DFT results

| compound | space group | functional | remark | E_mix (ref. BaZrAs2O8 and BaZrP2O8, both C2/m) [meV atom⁻¹] |
|---|---|---|---|---|
| AsBaO8PZr | Cm, no. 8 | r²SCAN+rVV10 | doubtful: it includes the strain energy of another functional's geometry | 3.530 |